Calculated properties

La2Ni2AsSb [Amm2] | PBEsol+DMFT | γel: 7.026 mJ/(mol K²)
BaNi2Si2N [I4/mmm] | PBEsol+DMFT | γel: 7.146 mJ/(mol K²)
RhNi3Cu4 [I4/mmm] | PBEsol+DMFT | γel: 73.200 mJ/(mol K²)
SiNbO4 [I-4m2] | PBEsol+DMFT | γel: 14.466 mJ/(mol K²)